Calculated properties

formula & space group & case & method & surface IP [eV] \\
\hline
Mo2Se3S & P-6m2 & (0001) surface, ending in Se over Mo, Se, Se, Mo, Se and Se, from the bulk band edges & r²SCAN+rVV10 & 5.2 \\